DFT results

MgZn<sub>3</sub>Se<sub>4</sub> in I-42m, No. 121
functional: r2SCAN, harmonic
vibrational entropy at 298 K by r2SCAN: 281.6 J/(mol K)
highest phonon at Γ without the LO shift by r2SCAN: 295 cm⁻¹
most imaginary phonon (negative, or 0 if there is none) by r2SCAN: 0 cm⁻¹
lowest optical phonon at Γ (negative if imaginary) by r2SCAN: 74 cm⁻¹
mean phonon frequency by r2SCAN: 163 cm⁻¹
zero-point energy by r2SCAN: 30.3 meV per atom

BiMg2O4 in Fd-3m
functional: r2SCAN, harmonic
vibrational entropy at 298 K by r2SCAN: 137.9 J/(mol K)
highest phonon at Γ without the LO shift by r2SCAN: 625 cm⁻¹
most imaginary phonon (negative, or 0 if there is none) by r2SCAN: 0 cm⁻¹
lowest optical phonon at Γ (negative if imaginary) by r2SCAN: 97 cm⁻¹
mean phonon frequency by r2SCAN: 327 cm⁻¹
zero-point energy by r2SCAN: 60.9 meV per atom